{"formula": "orthorhombic CsK2CdF5", "sg": "Immm", "xc": "r²SCAN", "remark": "doubtful", "reciprocal of the direction-averaged inverse hole effective mass [m_0]": 1.920}